DFT results

Ag2BeSnTe4 in I-42m by r2SCAN+rVV10 → rigidity modulus 16.2 GPa, E 43.6 GPa, Poisson's ratio 0.35, mass density 5.95 g/cm3, bulk modulus 48.3 GPa, universal elastic anisotropy (AU) 0.86
AgBaFS in P4/nmm by r2SCAN+rVV10 → rigidity modulus 28 GPa, E 74 GPa
Fe5Ni3 in Cmmm by DFT (r2SCAN) → rigidity modulus 76.7 GPa, E 202 GPa, Poisson's ratio 0.31, mass density 8.26 g/cm3, bulk modulus 179 GPa, universal elastic anisotropy (AU) 2.7
BaGeP in P21/m by r2SCAN+rVV10 → rigidity modulus 16.3 GPa, E 42.7 GPa, Poisson's ratio 0.31, mass density 4.51 g/cm3, bulk modulus 37.1 GPa, universal elastic anisotropy (AU) 6.3
GaMn4V5 in P4/mmm by DFT (r2SCAN) → rigidity modulus 70.5 GPa, E 170 GPa, Poisson's ratio 0.20, mass density 6.62 g/cm3, bulk modulus 95.4 GPa, universal elastic anisotropy (AU) 0.57
BiInSn in I41md by DFT-PBEsol → rigidity modulus 14 GPa, E 37 GPa
B6Ti5 in Cmmm by DFT (r2SCAN) → rigidity modulus 217.8 GPa, E 495 GPa
Ba2Ga6IrNi in R-3m by DFT (r2SCAN) → rigidity modulus 37.3 GPa, E 96.4 GPa, Poisson's ratio 0.29, mass density 7.28 g/cm3, bulk modulus 77.9 GPa, universal elastic anisotropy (AU) 1.5
MnO5Ti2 in C2/c by r2SCAN+U → rigidity modulus 76.4 GPa, E 200 GPa, Poisson's ratio 0.31, mass density 4.34 g/cm3, bulk modulus 175 GPa, universal elastic anisotropy (AU) 0.22
As4BiHg4K8Sb3Sr4 in Pm by r2SCAN+rVV10 → rigidity modulus 16 GPa
Ba4Bi2Se in I-42d by DFT (r2SCAN) → rigidity modulus 15 GPa, E 37 GPa
Al3BaCuO12Si3 in P-3 by DFT (r2SCAN) → rigidity modulus 35 GPa, E 93 GPa
PdPt6Rh5 in Immm by DFT (r2SCAN) → rigidity modulus 96.1 GPa, E 253 GPa, Poisson's ratio 0.32, mass density 16.9 g/cm3, bulk modulus 229 GPa, universal elastic anisotropy (AU) 0.45
N4Y5Zr in C2/m by DFT (r2SCAN) → rigidity modulus 78 GPa, E 192 GPa
Mg3TiNi4 in P4/mmm by DFT (r2SCAN) → rigidity modulus 49.7 GPa, E 129 GPa, Poisson's ratio 0.30, mass density 5.36 g/cm3, bulk modulus 106 GPa, universal elastic anisotropy (AU) 1.1
Ba4Nb3O10 in I4/mmm by DFT (r2SCAN) → rigidity modulus 73.5 GPa, E 189 GPa, Poisson's ratio 0.29, mass density 6.54 g/cm3, bulk modulus 149 GPa, universal elastic anisotropy (AU) 0.28
Cu9Ni2Pd in P4/mmm by DFT (r2SCAN) → rigidity modulus 55.5 GPa, E 151 GPa, Poisson's ratio 0.36, mass density 9.53 g/cm3, bulk modulus 175 GPa, universal elastic anisotropy (AU) 1.8
BBaFO3Zn in P-6 by DFT (r2SCAN) → rigidity modulus 32 GPa, E 86 GPa
IrMnO6Rh in P-31c by r2SCAN+U → rigidity modulus 47.9 GPa, E 124 GPa, Poisson's ratio 0.30, mass density 7.76 g/cm3, bulk modulus 102 GPa, universal elastic anisotropy (AU) 2.9
MgNbZnIn in Pmmm by DFT (r2SCAN) → rigidity modulus 68.0 GPa, E 167 GPa, Poisson's ratio 0.23, mass density 6.88 g/cm3, bulk modulus 101 GPa, universal elastic anisotropy (AU) 0.15
MnAl2 in C2/c by DFT (r2SCAN) → rigidity modulus 73 GPa, E 174 GPa
tetragonal TlInSe2 in I4/mcm by r2SCAN+rVV10 → rigidity modulus 16 GPa, E 42 GPa
Y4CN in C2/m by DFT (r2SCAN) → rigidity modulus 41 GPa, E 105 GPa
Ge2La2Rh in C2/m by DFT (r2SCAN) → rigidity modulus 26.5 GPa, E 71.3 GPa, Poisson's ratio 0.35, mass density 7.19 g/cm3, bulk modulus 74.9 GPa, universal elastic anisotropy (AU) 0.57
SeS2 in C2 by r2SCAN+rVV10 → rigidity modulus 9.0 GPa, E 23.1 GPa, Poisson's ratio 0.28, mass density 3.12 g/cm3, bulk modulus 11.6 GPa, universal elastic anisotropy (AU) 11
ThIn3 in Pm-3m by DFT (r2SCAN) → rigidity modulus 35.1 GPa, E 90.6 GPa, Poisson's ratio 0.29, mass density 9.08 g/cm3, bulk modulus 71.8 GPa, universal elastic anisotropy (AU) 0.22 [observed: density 9.25 g/cm³ (L12, 298 K, X-ray powder diffraction)]
AgCdInSe3 in Cm by r2SCAN+rVV10 → rigidity modulus 12.5 GPa, E 34.8 GPa, Poisson's ratio 0.39, mass density 5.67 g/cm3, bulk modulus 53.4 GPa, universal elastic anisotropy (AU) 1.5
DyKO12P4 in C2/c by DFT (r2SCAN) → rigidity modulus 33.0 GPa, E 77.1 GPa, Poisson's ratio 0.17, mass density 3.67 g/cm3, bulk modulus 37.3 GPa, universal elastic anisotropy (AU) 0.52
La2HfIr4Si3 in P-4m2 by DFT (r2SCAN) → rigidity modulus 67.5 GPa, E 179 GPa, Poisson's ratio 0.32, mass density 11.7 g/cm3, bulk modulus 167 GPa, universal elastic anisotropy (AU) 0.12
Al2BCa2FeO16Si4 in P-1 by r2SCAN+U → rigidity modulus 72.2 GPa, E 182 GPa, Poisson's ratio 0.26, mass density 3.37 g/cm3, bulk modulus 125 GPa, universal elastic anisotropy (AU) 0.37
BSe3W in P-3m1 by r2SCAN+rVV10 → rigidity modulus 36 GPa, E 88 GPa
F6Ni2Pd in P42/mnm by r2SCAN+U → rigidity modulus 29.4 GPa, E 81.3 GPa, Poisson's ratio 0.38, mass density 5.16 g/cm3, bulk modulus 114 GPa, universal elastic anisotropy (AU) 7.0